YSc2Pd4Ga in R-3m
functional: DFT (r2SCAN)
imaginary part of the dielectric constant due to interband transitions at 3 eV: 8.2
imaginary part of the dielectric constant due to interband transitions at 5 eV: 12

Y2Pd2Ga in Immm, orthorhombic
functional: DFT (r2SCAN)
imaginary part of the dielectric constant due to interband transitions at 0.5 eV: 53
imaginary part of the dielectric constant due to interband transitions at 0.75 eV: 33
imaginary part of the dielectric constant due to interband transitions at 1 eV: 31
imaginary part of the dielectric constant due to interband transitions at 1.25 eV: 31
imaginary part of the dielectric constant due to interband transitions at 1.5 eV: 21
imaginary part of the dielectric constant due to interband transitions at 2 eV: 13

Hf2CAs in P63/mmc
functional: DFT (r2SCAN)
imaginary part of the dielectric constant due to interband transitions at 0.5 eV: 17
imaginary part of the dielectric constant due to interband transitions at 0.75 eV: 7.4
imaginary part of the dielectric constant due to interband transitions at 1 eV: 7.0
imaginary part of the dielectric constant due to interband transitions at 1.25 eV: 7.8
imaginary part of the dielectric constant due to interband transitions at 1.5 eV: 8.3
imaginary part of the dielectric constant due to interband transitions at 2 eV: 14

ScZr2Pd9 in P4/mmm, tetragonal
functional: DFT (r2SCAN)
imaginary part of the dielectric constant due to interband transitions at 0.5 eV: 1.8
imaginary part of the dielectric constant due to interband transitions at 0.75 eV: 4.3
imaginary part of the dielectric constant due to interband transitions at 1 eV: 1.3
imaginary part of the dielectric constant due to interband transitions at 1.25 eV: 4.5
imaginary part of the dielectric constant due to interband transitions at 1.5 eV: 15
imaginary part of the dielectric constant due to interband transitions at 2 eV: 41

Hf2MoIr in Fm-3m
functional: DFT (r2SCAN)
imaginary part of the dielectric constant due to interband transitions at 3 eV: 23
imaginary part of the dielectric constant due to interband transitions at 5 eV: 10

ScIrSn in P-62m, hexagonal
functional: DFT (r2SCAN)
imaginary part of the dielectric constant due to interband transitions at 0.5 eV: 37
imaginary part of the dielectric constant due to interband transitions at 0.75 eV: 14
imaginary part of the dielectric constant due to interband transitions at 1 eV: 5.5
imaginary part of the dielectric constant due to interband transitions at 1.25 eV: 6.1
imaginary part of the dielectric constant due to interband transitions at 1.5 eV: 9.5
imaginary part of the dielectric constant due to interband transitions at 2 eV: 16

Ti6VRh5 in Immm, orthorhombic
functional: DFT (r2SCAN)
imaginary part of the dielectric constant due to interband transitions at 0.5 eV: 67
imaginary part of the dielectric constant due to interband transitions at 0.75 eV: 53
imaginary part of the dielectric constant due to interband transitions at 1 eV: 47
imaginary part of the dielectric constant due to interband transitions at 1.25 eV: 47
imaginary part of the dielectric constant due to interband transitions at 1.5 eV: 42
imaginary part of the dielectric constant due to interband transitions at 2 eV: 24

Sr2CuAg3 in Fmmm, orthorhombic
functional: DFT (r2SCAN)
imaginary part of the dielectric constant due to interband transitions at 3 eV: 4.8
imaginary part of the dielectric constant due to interband transitions at 5 eV: 2.6

RhCu2Zn4 in Cmmm, orthorhombic
functional: DFT (r2SCAN)
imaginary part of the dielectric constant due to interband transitions at 0.5 eV: 76
imaginary part of the dielectric constant due to interband transitions at 0.75 eV: 82
imaginary part of the dielectric constant due to interband transitions at 1 eV: 46
imaginary part of the dielectric constant due to interband transitions at 1.25 eV: 34
imaginary part of the dielectric constant due to interband transitions at 1.5 eV: 26
imaginary part of the dielectric constant due to interband transitions at 2 eV: 16

CaRu2B2 in I4/mmm
functional: DFT (r2SCAN)
imaginary part of the dielectric constant due to interband transitions at 3 eV: 9.1
imaginary part of the dielectric constant due to interband transitions at 5 eV: 9.1

SrCu4Ga4 in I4/m, tetragonal
functional: DFT (r2SCAN)
imaginary part of the dielectric constant due to interband transitions at 0.5 eV: 32
imaginary part of the dielectric constant due to interband transitions at 0.75 eV: 40
imaginary part of the dielectric constant due to interband transitions at 1 eV: 38
imaginary part of the dielectric constant due to interband transitions at 1.25 eV: 41
imaginary part of the dielectric constant due to interband transitions at 1.5 eV: 42
imaginary part of the dielectric constant due to interband transitions at 2 eV: 31

Pt5GeSb in P4/mmm, tetragonal
functional: DFT (r2SCAN)
imaginary part of the dielectric constant due to interband transitions at 3 eV: 17
imaginary part of the dielectric constant due to interband transitions at 5 eV: 8.1

Ca2Rh4PtB4 in Fmmm, orthorhombic
functional: DFT (r2SCAN)
imaginary part of the dielectric constant due to interband transitions at 0.5 eV: 13
imaginary part of the dielectric constant due to interband transitions at 0.75 eV: 21
imaginary part of the dielectric constant due to interband transitions at 1 eV: 25
imaginary part of the dielectric constant due to interband transitions at 1.25 eV: 25
imaginary part of the dielectric constant due to interband transitions at 1.5 eV: 40
imaginary part of the dielectric constant due to interband transitions at 2 eV: 19

LaRhGa in Pnma
functional: DFT (r2SCAN)
imaginary part of the dielectric constant due to interband transitions at 0.5 eV: 53
imaginary part of the dielectric constant due to interband transitions at 0.75 eV: 33
imaginary part of the dielectric constant due to interband transitions at 1 eV: 30
imaginary part of the dielectric constant due to interband transitions at 1.25 eV: 26
imaginary part of the dielectric constant due to interband transitions at 1.5 eV: 21
imaginary part of the dielectric constant due to interband transitions at 2 eV: 21

PtInGa3 in P21/m
functional: DFT (r2SCAN)
imaginary part of the dielectric constant due to interband transitions at 3 eV: 15
imaginary part of the dielectric constant due to interband transitions at 5 eV: 5.8

La3Ni4Zn2 in C2/m, monoclinic
functional: DFT (r2SCAN)
imaginary part of the dielectric constant due to interband transitions at 3 eV: 14
imaginary part of the dielectric constant due to interband transitions at 5 eV: 5.1

ScHf2Rh4Zn in R-3m, rhombohedral
functional: DFT (r2SCAN)
imaginary part of the dielectric constant due to interband transitions at 0.5 eV: 45
imaginary part of the dielectric constant due to interband transitions at 0.75 eV: 35
imaginary part of the dielectric constant due to interband transitions at 1 eV: 33
imaginary part of the dielectric constant due to interband transitions at 1.25 eV: 23
imaginary part of the dielectric constant due to interband transitions at 1.5 eV: 15
imaginary part of the dielectric constant due to interband transitions at 2 eV: 11

Sc6C2O3N in C2/m, monoclinic
functional: DFT (r2SCAN)
imaginary part of the dielectric constant due to interband transitions at 3 eV: 6.2
imaginary part of the dielectric constant due to interband transitions at 5 eV: 6.1

Pd5Au6 in Cmmm
functional: DFT (r2SCAN)
imaginary part of the dielectric constant due to interband transitions at 0.5 eV: 50
imaginary part of the dielectric constant due to interband transitions at 0.75 eV: 35
imaginary part of the dielectric constant due to interband transitions at 1 eV: 33
imaginary part of the dielectric constant due to interband transitions at 1.25 eV: 29
imaginary part of the dielectric constant due to interband transitions at 1.5 eV: 22
imaginary part of the dielectric constant due to interband transitions at 2 eV: 16

Nb2MoSn in P42/mmc, tetragonal
functional: DFT (r2SCAN)
imaginary part of the dielectric constant due to interband transitions at 3 eV: 24
imaginary part of the dielectric constant due to interband transitions at 5 eV: 9.6

CaGaGe in Imm2, orthorhombic
functional: DFT (r2SCAN)
imaginary part of the dielectric constant due to interband transitions at 3 eV: 16
imaginary part of the dielectric constant due to interband transitions at 5 eV: 6.7

ZrTi in Pmc21, orthorhombic
functional: DFT (r2SCAN)
imaginary part of the dielectric constant due to interband transitions at 0.5 eV: 99
imaginary part of the dielectric constant due to interband transitions at 0.75 eV: 66
imaginary part of the dielectric constant due to interband transitions at 1 eV: 54
imaginary part of the dielectric constant due to interband transitions at 1.25 eV: 44
imaginary part of the dielectric constant due to interband transitions at 1.5 eV: 34
imaginary part of the dielectric constant due to interband transitions at 2 eV: 26

ScCoB2 in Pnma, orthorhombic
functional: DFT (r2SCAN)
imaginary part of the dielectric constant due to interband transitions at 0.5 eV: 22
imaginary part of the dielectric constant due to interband transitions at 0.75 eV: 27
imaginary part of the dielectric constant due to interband transitions at 1 eV: 26
imaginary part of the dielectric constant due to interband transitions at 1.25 eV: 30
imaginary part of the dielectric constant due to interband transitions at 1.5 eV: 31
imaginary part of the dielectric constant due to interband transitions at 2 eV: 17

YAgCuTe3 in P21/m, monoclinic
functional: r²SCAN+rVV10
imaginary part of the dielectric constant due to interband transitions at 0.5 eV: 30
imaginary part of the dielectric constant due to interband transitions at 0.75 eV: 12
imaginary part of the dielectric constant due to interband transitions at 1 eV: 8.7
imaginary part of the dielectric constant due to interband transitions at 1.25 eV: 4.7
imaginary part of the dielectric constant due to interband transitions at 1.5 eV: 3.6
imaginary part of the dielectric constant due to interband transitions at 2 eV: 6.0

NbPdPt2 in Pmmn, orthorhombic
functional: DFT (r2SCAN)
imaginary part of the dielectric constant due to interband transitions at 3 eV: 30
imaginary part of the dielectric constant due to interband transitions at 5 eV: 9.5

SrAg4Ga2 in P42/mnm, tetragonal
functional: DFT (r2SCAN)
imaginary part of the dielectric constant due to interband transitions at 3 eV: 7.7
imaginary part of the dielectric constant due to interband transitions at 5 eV: 4.3

BaY5Ag6 in Cmmm, orthorhombic
functional: DFT (r2SCAN)
imaginary part of the dielectric constant due to interband transitions at 0.5 eV: 74
imaginary part of the dielectric constant due to interband transitions at 0.75 eV: 44
imaginary part of the dielectric constant due to interband transitions at 1 eV: 26
imaginary part of the dielectric constant due to interband transitions at 1.25 eV: 13
imaginary part of the dielectric constant due to interband transitions at 1.5 eV: 6.9
imaginary part of the dielectric constant due to interband transitions at 2 eV: 6.5

Nb4SiC3 in P63/mmc
functional: DFT (r2SCAN)
imaginary part of the dielectric constant due to interband transitions at 0.5 eV: 67
imaginary part of the dielectric constant due to interband transitions at 0.75 eV: 42
imaginary part of the dielectric constant due to interband transitions at 1 eV: 34
imaginary part of the dielectric constant due to interband transitions at 1.25 eV: 42
imaginary part of the dielectric constant due to interband transitions at 1.5 eV: 33
imaginary part of the dielectric constant due to interband transitions at 2 eV: 24

CaAgAl2 in R-3m, rhombohedral
functional: DFT (r2SCAN)
imaginary part of the dielectric constant due to interband transitions at 3 eV: 10
imaginary part of the dielectric constant due to interband transitions at 5 eV: 4.4

Ta2BC in Cmcm, orthorhombic
functional: DFT (r2SCAN)
imaginary part of the dielectric constant due to interband transitions at 3 eV: 19
imaginary part of the dielectric constant due to interband transitions at 5 eV: 12

Au6InGe2 in C2/m
functional: DFT (r2SCAN)
imaginary part of the dielectric constant due to interband transitions at 0.5 eV: 132
imaginary part of the dielectric constant due to interband transitions at 0.75 eV: 87
imaginary part of the dielectric constant due to interband transitions at 1 eV: 60
imaginary part of the dielectric constant due to interband transitions at 1.25 eV: 48
imaginary part of the dielectric constant due to interband transitions at 1.5 eV: 32
imaginary part of the dielectric constant due to interband transitions at 2 eV: 21

CaZnBi2 in P4/nmm, tetragonal
functional: r²SCAN+rVV10
imaginary part of the dielectric constant due to interband transitions at 3 eV: 22
imaginary part of the dielectric constant due to interband transitions at 5 eV: 7.5